With r2SCAN, we obtain for an Au-on-Ge substitution in A15 triniobium germanide (1 of 8 replaced) a near-Fermi-level density of states (DOS, window half-width ≈ 0.4 eV) of 0.995 states/eV per atom.
With TM, we obtain for the NiAs-type cobalt monoantimonide (112̄0) surface (No. 194) (slab thickness = 9.6 Å) a near-Fermi-level density of states (DOS, window half-width ≈ 0.4 eV) of 1.075 states/eV per atom.
Calculations on an Al-on-Mg substitution in Mg₂WPd₉ (No. 123) (1 of 8 replaced) with HSE06 yield a near-Fermi-level density of states (DOS, window half-width ≈ 0.4 eV) of 0.346 states/eV per atom.
Calculations on Zr₂CuPdAl₂ (No. 12) with AM05 (remark: doubtful: a missing or small moment may come from starting with too little spin, or none) yield a near-Fermi-level density of states (DOS, window half-width ≈ 0.4 eV) of 0.992 states/eV per atom and a max. atomic spin moment m_s of 0.000 μ_B.
Calculations on a Ru-on-Fe substitution in Fe₂PtPdSi₂ (No. 99) (1 of 8 replaced) with HSE06 (remark: doubtful: the cells may differ in a second way, such as a distortion that only some of them made, so their differences needn't come from the stated change) yield a near-Fermi-level density of states (DOS, window half-width ≈ 0.4 eV) of 0.231 states/eV per atom, a spin polarisation near the Fermi level of -19.96 %, a cell spin magnetic moment of 18.27 μ_B and a max. atomic spin moment m_s of 2.995 μ_B.
Calculations on TiCr₂Te₆ (No. 12) with rVV10 yield a near-Fermi-level density of states (DOS, window half-width ≈ 0.4 eV) of 0.473 states/eV per atom, a spin polarisation near the Fermi level of 33.11 % and a max. atomic spin moment m_s of 2.768 μ_B.
With r²SCAN+SOC, we obtain for a neutral Ba vacancy (next to 10 Ba and 2 Ca) in Ba₇Ca (No. 225) (32 atoms/cell) a near-Fermi-level density of states (DOS, window half-width ≈ 0.4 eV) of 1.699 states/eV per atom.
With PBEsol, we obtain for Sn₅SiGe₆ (No. 156) (-2% biaxial strain parallel to (0001)) a near-Fermi-level density of states (DOS, window half-width ≈ 0.4 eV) of 0.102 states/eV per atom, a strain energy of 9.372 meV per atom and a mean biaxial stress (tension positive) of -2.728 GPa.